Simulation summary

When a Dy-on-Rb antisite (DyRb) in RbDyS₂ (R-3m, no. 166) is calculated with r2SCAN+rVV10 with HSE06 band edges (remark: further charges may be stable; 4f levels left out), the charge-state transition level (1+/2+) referenced to the VBM is 2.69 eV and the charge-state transition level (1+/2+) under the CBM is 0.50 eV.
When rock-salt TiN (Fm-3m) is calculated with r2SCAN+DMFT at 600 K, the spectral weight on magnetic ions normalised to the total at the poorer edge of the DMFT energy gap, assigned 0 if there is no gap or a broad band sets it is 0.00 %.
When Co₃Ni₂ (P4/mmm, no. 123) (+2.25% biaxial strain in the (110) plane) is calculated with PBEsol, the volume per atom is 10.6 Å³/atom.
When Mn₂Ge (P6₃/mmc, no. 194) (+0.5% biaxial strain in the (0001) plane) is calculated with r2SCAN+rVV10, the volume per atom is 13.7 Å³/atom.
When Si on Al's site in Ga3AlP4 (I-42m) (in the growth that favours it most) is calculated with r2SCAN with HSE06 band edges, the formation energy for EF in the middle of the band gap is 0.12 eV.
When La2ZnPdO6 (R-3) is calculated with r²SCAN, the stiffness matrix element C15 is 13.9 GPa.
When AgCrSe2 (R-3m) is calculated with r²SCAN, the DOS effective mass md* of the conduction band is 3.1 m_0, the Nc at 300 K is 1.3e+20 cm⁻³, the E(next same-spin CB) − E(lowest CB) is 0.79 eV, the effective mass (holes) is 0.50 m_0, the density-of-states mass md* for holes is 1.0 m_0 and the valence-band effective DOS at 300 K is 2.7e+19 cm⁻³.
When RbNpPo₂ (R-3m, no. 166) is calculated with r2SCAN+rVV10 shifted to the HSE06 gap, the calculated absorption onset energy minus bandgap is 0.02 eV, the optical absorption edge at 10 μm⁻¹ (direct transitions only) is 1.99 eV, the α at 589 nm (direct transitions only) is 8.9 per μm and the theoretical maximum power conversion efficiency of a 0.5 μm thick solar cell from direct absorption is 29.4 %.
We ran MACE-MPA-0 (machine-learned potential) on PtFe15 (Pm-3m) (remark: without LO-TO splitting) and found that its highest-frequency Γ mode without LO–TO splitting is 266 cm^-1.
When a largely disordered SrTa gate electrode on Al₂O₃ is calculated with r²SCAN (remark: a learned potential made the glass), the separated-electrode WF is 2.751 eV and the work of separation with slabs frozen at the interface geometry is 3.796 J m⁻².
When Ga2AsSb (R-3m) is calculated with PBEsol, the volume per atom is 20.9 Å³/atom.
When CsAuO₂ (Cmcm, no. 63) is calculated with r²SCAN, the volume per atom is 24.7 Å³/atom.
We ran r2SCAN with HSE06 band edges on N on As's site in cubic BAs (F-43m) and found that its emission bandwidth at 300 K for hole capture by a center of charge -1 is 0.42 eV.
We ran PBEsol on zinc hexafluorozirconate (ZnZrF₆) (P-31c, no. 163) and found that its enthalpy of formation is -3.20 eV atom⁻¹.
When MgPd₆In (P-6m2, no. 187) is calculated with r²SCAN, the Pd 4d PDOS at EF (states/eV/Pd atom) is 0.92, the In 5s PDOS at EF (states/eV/In atom) is 0.15 and the In 5p PDOS at EF (states/eV/In atom) is 0.23.
When Ba₆Zn₆ZrS₁₄ (I4/mcm, no. 140) is calculated with r2SCAN+rVV10, the main component Vzz of the EFG tensor at Zr is -1.04 ×10²¹ V/m², the ηQ(Zr) is 0.00, the modulus of the zirconium nuclear quadrupole coupling e²Qq/h is 4.44 MHz and the Zr NQR frequency ν_NQR (highest line) is 1.33 MHz.
When LiIn₂S₃I (Cm, no. 8) (on the lattice of LiIn2Se3I) is calculated with MGGAC, the calculated lowest direct band-gap energy E_dir is 2.349 eV.
When ordered PbS₀.₈Te₀.₂ (R-3m, no. 166) (+2% biaxial strain in the (11-20) plane) is calculated with PET-OMat-S (machine-learned potential), the lowest zone-centre optic mode frequency (negative when imaginary) is -51.94 cm^-1.
We ran r2SCAN+SOC on holes in Rb4SnO4 (P-1) (remark: The holes are so heavy that they may hop rather than move in bands, which the calculation assumes) and found that its maximum S²σ/τ at 300 K is 5.2 ×10¹⁰ W/(m K² s) and its maximum S²σ/τ at 600 K is 4.9 ×10¹⁰ W/(m K² s).
We ran HSE06+SOC on free carriers (electrons) in Cu₂HgSnS₄ (Pmn2₁, no. 31) and found that its absolute Seebeck coefficient S(T = 900 K) at doping level N = 1e+18 cm⁻³ is -353 μV/K, its absolute Seebeck coefficient S(T = 900 K) at doping level N = 1e+19 cm⁻³ is -194 μV/K and its absolute Seebeck coefficient S(T = 900 K) at doping level N = 1e+20 cm⁻³ is -73 μV/K.
We ran r²SCAN on SrPt₅Si₂ (Immm, no. 71) and found that its Fermi-level density of states is 0.31 per eV per atom.
When Sb₂(PO₄)₃ (R-3, no. 148) is calculated with r²SCAN, the Weiss temperature is 0.93 K.
We ran r2SCAN+rVV10 on KBaCa₃Co₈GaGe₇ (I4mm, no. 107) and found that its theoretical density is 5.61 g/cm³, its decomposition energy (negative if stable) is 77 meV/atom, its atomization energy per atom is 4.18 eV atom⁻¹ and its density of states at the Fermi level is 0.40 per eV per atom.
When PdSe2 on PtS2 is calculated with r2SCAN+rVV10 with HSE06 band edges, the conduction band offset Ec(PdSe₂) − Ec(PtS₂) is 0.452 eV.